First-principles data

Compound	Space group	Case	Method	Remark	Result	measured
monoclinic Hf2NiIr	No. 11	-	r²SCAN	-	resistivity times mean free path along worst axis 19.1 ×10⁻¹⁶ Ω m²	-
orthorhombic Sc4SnSbN	No. 63	-	r²SCAN	-	site moments (Sn) -0.05 μB; site moments (Sb) -0.04 μB; site moments (N) -0.04 μB	-
tetragonal Au2CuPbTe4	No. 121	-	GGA-PBEsol	-	formation energy -0.02 eV/atom	-
tetragonal Sc12ZnAl3	No. 123	-	r²SCAN	-	plasma frequency 2.27 eV; rms Fermi velocity 2.25 ×10⁵ m/s; resistivity times mean free path 25.3 ×10⁻¹⁶ Ω m²; lowest plasma frequency 2.08 eV; highest plasma frequency 2.36 eV; resistivity times mean free path along best axis 23.0 ×10⁻¹⁶ Ω m²	-
hexagonal La3Y	No. 187	-	r²SCAN	-	plasma frequency 2.77 eV; rms Fermi velocity 2.90 ×10⁵ m/s; resistivity times mean free path 19.9 ×10⁻¹⁶ Ω m²; lowest plasma frequency 2.71 eV; highest plasma frequency 2.89 eV; resistivity times mean free path along best axis 18.6 ×10⁻¹⁶ Ω m²	-
cubic Li2O	No. 225	-	diffusion Monte Carlo on cohesion (with LDA's fixed nodes, against r²SCAN)	-	correction by diffusion Monte Carlo to the cohesive energy 0.03 eV per atom	-
triclinic ordered Cs0.5Li0.5PbCl3	No. 1	-	r²SCAN shifted to the HSE06 gap + spin-orbit coupling	-	refractive index at 589 nm (at 26° from b) 1.97; refractive index at 589 nm (at 34° from a) 2.03; refractive index at 589 nm (at 38° from c) 2.12	-
MgZnTe2	I-42d	(110) surface, ending in Te over MgZn, from the bulk band edges	HSE	-	surface ionization energy 5.99 eV	-
monoclinic Ga2BAlN3Sb	No. 6	fixed Ga2BAlN3As cell	TASK	-	theoretical band gap 0.00 eV	-
orthorhombic LaSbTe	No. 62	(101) surface plane	r²SCAN+rVV10	-	surface energy 0.81 J/m2	-
monoclinic LaCuTe2	No. 14	-	r²SCAN+rVV10	-	mean electron effective mass 0.52 m_e	-
tetragonal MgFe2RuC	No. 123	-	r²SCAN	-	nearest neighbours (Fe–C) 1.94 Å; nearest neighbours (Ru–C) 2.03 Å; nearest neighbours (Mg–Ru) 2.75 Å	-
orthorhombic KRhSnO4	No. 74	-	HSE	-	theoretical least direct gap 3.16 eV; theoretical band gap with spin-orbit coupling 3.08 eV; theoretical least direct gap with spin-orbit coupling 3.14 eV	-
tetragonal AgBS2	No. 122	-	r²SCAN	-	volume 16.1 Å³/atom	-
monoclinic HgZn2Se3	No. 9	positive charge carriers (holes)	r²SCAN + spin-orbit coupling	The undoped crystal's own electrons and holes change the coefficient by 10 μV/K or more up to 10¹⁸ per cm³ at 900 K, and the second set's often at heavier doping and lower temperature too. Those values hang on the gap, and on giving electrons and holes the same relaxation time. r2SCAN usually makes a gap too narrow. HSE06 gives these bands a gap of 1.32 eV	highest power factor over relaxation time (300 K) 7.5 ×10¹⁰ W/(m K² s); highest power factor over relaxation time (600 K) 26 ×10¹⁰ W/(m K² s); highest power factor over relaxation time (900 K) 47 ×10¹⁰ W/(m K² s)	-
PbCr3S5	C2/m	-	r²SCAN	-	states at the Fermi level per eV per atom of its element (Pb 6s) 0.027; states at the Fermi level per eV per atom of its element (Pb 6p) 0.34; states at the Fermi level per eV per atom of its element (Cr 3d) 0.39; states at the Fermi level per eV per atom of its element (S 3p) 0.068	-
monoclinic K2SrHgF8	No. 10	-	r²SCAN	-	effective density of valence states at 300 K 5.6e+20 per cm³; distance to the next valence band of its spin 0.08 eV; distance to the valence top of the other spin 0.04 eV	-
triclinic C2H8Ag2ClN5O3S2	No. 2	-	r²SCAN+rVV10	-	bulk over shear modulus 2.79; longitudinal sound speed 3.23 km/s; transverse sound speed 1.59 km/s; mean sound speed 1.79 km/s; Debye temperature 234 K; minimum lattice thermal conductivity 0.69 W/(m K)	-
Mg13Mn	C2/m	-	r²SCAN	-	shear modulus 20.1 GPa; Young's modulus 51.5 GPa; Poisson ratio 0.28; density 1.98 g/cm³; hydrostatic bulk modulus 39.5 GPa; universal anisotropy index 0.26	-
MgSn3Se4	R-3m	-	r²SCAN+rVV10	-	states at the Fermi level per eV per atom of its element (Sn 5s) 0.001; states at the Fermi level per eV per atom of its element (Sn 5p) 0.024; states at the Fermi level per eV per atom of its element (Se 4p) 0.004	-
trigonal LaYAu2Si2	No. 164	-	r²SCAN	-	states at the Fermi level per eV per atom of its element (La 5d) 0.82; states at the Fermi level per eV per atom of its element (La 4f) 0.042; states at the Fermi level per eV per atom of its element (Y 4d) 0.53; states at the Fermi level per eV per atom of its element (Au 5d) 0.048; states at the Fermi level per eV per atom of its element (Si 3p) 0.17	-
trigonal Pt2CuAl2	No. 156	-	GGA-PBEsol	-	volume 15.5 Å³/atom	-
TiS2	P42/mnm	-	optB86b-vdW+SOC	-	density of states within about 0.4 eV of the Fermi level 0.217 states/eV per atom	-
beta-Si3N4	No. 176	at p = 6 GPa	HSE06+BSE	-	binding energy of the lowest direct exciton 0.435 eV; refractive index at 589 nm with excitons 2.044	Si3N4 (β, P63/m) at ambient pressure: refractive index = 2.05 (at 589 nm, least principal value); Si3N4 (γ (spinel type), Fd-3m) at ambient pressure: exciton binding energy = 0.6 eV